DFT results

Q: What does DFT (r2SCAN) give for Sr2ZnSnO5 (Cmc21)?
A: The hole effective mass along the a axis is 1.5 m_0, the hole mass parallel to the c-axis is 3.2 m_0 and the effective hole mass parallel to b is 42 m_0.